{"formula": "PbSi₅C₆", "sg": "P31m, no. 157", "xc": "LDA", "remark": "doubtful: it includes the strain energy of another functional's geometry", "energy of formation [eV per atom]": 0.08}